Simulation summary

| crystal | symmetry | theory | result |
|---|---|---|---|
| monoclinic C14H14N2Na2O5 | Pc | r²SCAN+rVV10 | first-neighbor distance r(Na–O) 2.27 angstrom |
| tetragonal B2CS | I-42d | DFT (r2SCAN) | first-neighbor distance r(B–C) 1.65 angstrom; first-neighbor distance r(B–S) 1.96 angstrom |
| monoclinic Na3LiHf2O6 | C2/m | DFT (r2SCAN) | first-neighbor distance r(Hf–O) 2.09 angstrom; first-neighbor distance r(Li–O) 2.26 angstrom; first-neighbor distance r(Na–O) 2.31 angstrom |
| tetragonal BaPd4Sn4 | I4/m | DFT (r2SCAN) | first-neighbor distance r(Pd–Sn) 2.64 angstrom; first-neighbor distance r(Ba–Pd) 3.43 angstrom |